AgScCr2O8 [I-4m2] was studied in r2SCAN meta-GGA (remark: signs depend on the cell's orientation), where its r13 (electronic contribution) equals 8.38 pm/V and its r51 (electronic contribution) equals 7.71 pm/V.